Calculated properties

* GaGeSb (space group P-3m1): r2SCAN with spin–orbit coupling (remark: The undoped crystal's own electrons and holes change the coefficient by 10 μV/K or more up to 10²⁰ per cm³ at 300 K, up to 10²⁰ at 600 K and up to 10²⁰ at 900 K, and the second set's often at heavier doping and lower temperature too. Those values hang on the overlap, and on giving electrons and holes the same relaxation time. r2SCAN can close a real gap) undoped conductivity over relaxation time (a, 300 K) 23 ×10¹⁸ per Ω m s, undoped conductivity over relaxation time (a, 600 K) 27 ×10¹⁸ per Ω m s, undoped conductivity over relaxation time (a, 900 K) 33 ×10¹⁸ per Ω m s, undoped conductivity over relaxation time (c, 300 K) 11 ×10¹⁸ per Ω m s, undoped conductivity over relaxation time (c, 600 K) 12 ×10¹⁸ per Ω m s, undoped conductivity over relaxation time (c, 900 K) 13 ×10¹⁸ per Ω m s
* Cu2CdGeTe2S2 (space group C2, monoclinic): r²SCAN formation energy -0.34 eV/atom
* amorphous In–As–Te (20 at.% In, 8 at.% As and 72 at.% Te): r2SCAN+rVV10 (remark: a learned potential made the glass) density 5.722 g/cm³, Young's modulus 22.571 GPa, mean coordination 2.890, mean bond length 2.830 Å, formation energy -0.100 eV/atom
* Cu6Pd2BiSb (space group P-6m2, hexagonal): LDA volume 15.4 Å³/atom
* RbTlCdI4 (space group P21/m): r2SCAN+rVV10 theoretical least direct gap with spin-orbit coupling 2.83 eV
* WPd4 (space group R-3m, rhombohedral): PET-OMat-S (machine-learned potential) lowest optical phonon at the zone centre (negative if imaginary) 49.76 cm⁻¹
* TaWCN (space group Pmm2, orthorhombic): GGA-PBEsol net magnetic moment 0.00 μB/atom
* Sc3As2Te (space group C2/m, monoclinic): Meep, on r2SCAN wire-grid extinction ratio at 365 nm 28.3 dB, wire-grid transmittance at 365 nm 65 %